At the HSE06+BSE level, rhombohedral C4Cl3CoO4Pb (R3, no. 146) shows an energy of the lowest bright exciton of 2.448 eV.
At the HSE06+BSE level, gurimite (V2Ba3O8) (+1.5% [1-100] uniaxial strain) (remark: doubtful: the result may have an error that comes from the set-up or the analysis) shows an energy of the lowest bright exciton of 4.005 eV.